At the r²SCAN+rVV10 shifted to the HSE06 gap level, SbCl₄F in I4̄, #82 shows a threshold energy for direct absorption of 1 per micrometer of 3.02 eV, a calculated blueshift of the absorption onset from the bandgap of 0.23 eV, a threshold energy for direct absorption of 10 per micrometer of 4.29 eV, a direct optical absorption coefficient α at λ = 589 nm of 0.00 per μm and a theoretical maximum power conversion efficiency of a 0.5 μm thick solar cell from direct absorption of 4.2 %.

At the r²SCAN+rVV10 level, C₉H₁₁MnN₉O₂ in C2/c, #15 shows a hull distance of 364 meV atom⁻¹, a cohesive energy (E_coh) of 4.64 eV atom⁻¹ and a density ρ of 1.80 g/cc.

At the r²SCAN+rVV10 level, TlAg₂GaSe₄ in I4̄, #82 shows a hull distance of 27 meV atom⁻¹, a cohesive energy (E_coh) of 3.18 eV atom⁻¹, a density ρ of 6.30 g/cc and a formation enthalpy with spin-orbit coupling of -0.359 eV atom⁻¹.

At the HSE06 + spin-orbit coupling level, SrTa₂N₄ in Cmcm, #63 shows a thermopower S (undoped, a direction, 600 K) of -700 μV/K, a thermopower S (undoped, a direction, 900 K) of -485 μV/K, an undoped b-axis Seebeck coefficient at 600 K of -638 μV/K and an undoped b-axis Seebeck coefficient at 900 K of -453 μV/K.

According to r2SCAN, NbFeRh₂ in P4/mmm, #123 has a resistivity × MFP, worst axis of 12.3 ×10⁻¹⁶ Ω m² and a degree of transport spin polarisation of -40 %.

At the HSE06 + spin-orbit coupling level, Sr2Bi3 in Pnna shows a Seebeck coefficient α at 300 K without doping of -6 μV/K, a Seebeck coefficient α at 600 K without doping of -11 μV/K and a Seebeck coefficient α at 900 K without doping of -14 μV/K.

At the r²SCAN+rVV10 with HSE06 band edges level, the Si₃N₄(101̄0) [P6₃/m]/Bi₂Al₄O₉(010) [Pbam] heterojunction shows a valence band step from Bi₂Al₄O₉ to Si₃N₄ of 1.59 eV and a conduction band step from Bi₂Al₄O₉ to Si₃N₄ of 3.52 eV.

According to r2SCAN, the (010) surface of arsenopyrite-type RuAsS (AsS termination above 2 Ru) has an occupied surface-state energy relative to the VBM of 0.51 eV, an onset of empty surface states below the bulk CB edge of 0.13 eV and an isotropic part of the surface stress tensor (positive for tension) of 0.4 N/m.

At the r2SCAN level, Sc₃SiTe₂ in R3̄m, #166 shows a cell volume per atom of 24.0 Å^3/atom.

At the r²SCAN+rVV10 level, CdTe(110) [F4̄3m] with a BaPd(010) [Cmcm] overlayer (remark: this method failed a lab check: work of separation) shows a work of separation per unit area of 1.18 J/m^2.

At the r2SCAN level, Sc₂Rh₄InGa in P4/mmm, #123 shows an electron–phonon coupling constant λ of 0.07, a relative contribution of the three lowest phonon branches to λ of 19 %, a superconducting T_c of 0.00 K, an anisotropic superconducting transition temperature of 0.00 K, a renormalized Sommerfeld coefficient γ_0(1 + λ_ep) of 2.9 mJ/(K² mol of formula units) and an electronic density of states N(E_F) for both spin directions of 0.14 per eV per atom.

According to r2SCAN, SnPtO₄ in I4₁md, #109 has a calculated E_g of 1.26 eV.

According to r2SCAN, the (110) surface of Nb₂Pd₃Se₈ in Pbam, #55 has a surface ionization potential of 5.43 eV.

At the r2SCAN level, Na₂ErPuO₆ in R3̄, #148 (remark: 4f levels left out) shows a hull distance of 32 meV atom⁻¹, a density ρ of 6.78 g/cc and a total magnetic moment μ_tot excluding 4f electrons of 0.00 μB per formula unit.

At the r2SCAN level, YHfB₄ in P6/mmm, #191 (remark: metallic, and in good metals electrons carry most of the heat) shows a Wiedemann–Franz estimate of κ_e at T = 300 K of 90 W/(m·K), a bulk-to-shear modulus ratio of 0.99, a longitudinal wave velocity of 7.85 km/s, a transverse wave speed c_T of 5.15 km/s, a Debye sound velocity v_D of 5.64 km/s, a Debye characteristic temperature of 757 K and a κ_L,min of 2.1 W/(m·K).

At the r²SCAN+rVV10 level, I4/mmm HfH2(112) on Fm-3m NdSb(100) shows a work of separation per unit area of 1.57 J/m^2, a shortest distance across the interface of 2.69 Å and a contact potential across the interface of -0.62 eV.

At the r2SCAN level, LiPuO₂(AsO₄) in P1̄, #2 shows a bulk modulus B_0 of 54 GPa.

According to DD-RSH-CAM, the point defect V_{Cu} in Y₃CuGeS₇ in P6₃, #173 has a charge-state transition level (+1/-1) referenced to the VBM of 0.66 eV and a charge-state transition level (+1/-1) under the CBM of 2.60 eV.

At the r2SCAN level, Ce₃PdIn₁₁ in P4/mmm, #123 shows a Pd–In nearest-neighbor distance of 2.80 Å, a smallest indium–indium separation d_min of 3.00 Å and a Ce–In nearest-neighbor distance of 3.28 Å.

According to PET-MAD-S 1.6 (machine-learned potential), Sr2Pd2Si3Ge3 in C2 has an isotropic shear modulus μ (Hill approximation) of 35.91 GPa, a Young's modulus E in the Hill approximation of 93.74 GPa, a largest normal-mode wavenumber at the simulation cell's Brillouin-zone center of 320.6 1/cm, an alloy formation enthalpy from the I4mm parent compounds SrPdSi₃ and SrPdGe₃ of 5.508 meV atom⁻¹, a ν_VRH of 0.305 and a longitudinal wave speed c_L in a polycrystal of 4.675 km/s.

At the r²SCAN+rVV10 level, K₃BiPu₃Se₈ in R3̄m, #166 shows an electric field gradient V_zz at K of -1.15 ×10²¹ V/m², an EFG asymmetry parameter η at the K site of 0.77, an unsigned quadrupole coupling constant (QCC) of K of 1.67 MHz, a highest nuclear quadrupole resonance frequency of potassium of 0.915 MHz, an electric field gradient V_zz at Bi of -11.2 ×10²¹ V/m² and an EFG asymmetry parameter η at the Bi site of 0.00.

At the r²SCAN+rVV10 level, Sr₂SnBi₄ in P4̄m2, #115 shows an Im ε_inter at ħω = 3 eV of 14 and an Im ε_inter at ħω = 5 eV of 5.9.

According to r2SCAN, Ti₂Pt₃Zn₂ in R3̄m, #166 has an unsigned quadrupole coupling constant (QCC) of Zn of 16.9 MHz and a highest nuclear quadrupole resonance frequency of zinc of 5.06 MHz.

According to HSE06, B_{Si}–P_{Si} in zircon-type hafnium silicate has a metastable acceptor ionization energy (0/-1) of 6.91 eV, a metastable charge-state transition level (0/-1) under the CBM of 0.33 eV, a metastable charge-state transition level (-1/-2) referenced to the VBM of 5.03 eV and a metastable charge-state transition level (-1/-2) under the CBM of 2.21 eV.